DFT-r2SCAN predicts that MoMnFeAl (P4mm) has a cell volume V (Z = 1) of 49.70 Å³ and a volume per atom of 12.43 Å³. optB86b-vdW predicts that Na5Bi4Te (Pmmm) has a cell volume V (Z = 1) of 303.3 Å³ and a volume per atom of 30.33 Å³. DFT-r2SCAN gives Cs2V2Br5Cl (Amm2) (remark: not the ground state) a cell volume V of 640.7 Å³ and a number of formula units Z of 2. MACE-MPA-0 (machine-learned potential) gives manganese aluminum (MnAl) (Pm-3m) a cell volume V (2 atoms) of 26.20 Å³ and a volume per atom of 13.10 Å³.